1. TiO2(100) (P42/mnm) grown on MgB4(100), lattice match 2: r²SCAN+rVV10 with HSE06 band edges barrier height for holes going from TiO2 to MgB4 -3.47 eV, barrier height for electrons going from MgB4 to TiO2 -0.773 eV
2. CsCl(110) grown on CsGeI3(11-20): r²SCAN+rVV10 with HSE06 band edges barrier height for holes going from CsCl to CsGeI3 -1.56 eV, barrier height for electrons going from CsGeI3 to CsCl 3.96 eV
3. P21/c XeF4(100) on P63mc ZnO(0001)A: r²SCAN+rVV10 with HSE06 band edges barrier height for holes going from XeF4 to ZnO -1.27 eV, barrier height for electrons going from ZnO to XeF4 0.854 eV
4. LiCl(100) grown on HfSe3(001): r²SCAN+rVV10 with HSE06 band edges barrier height for holes going from LiCl to HfSe3 -2.01 eV, barrier height for electrons going from HfSe3 to LiCl 5.05 eV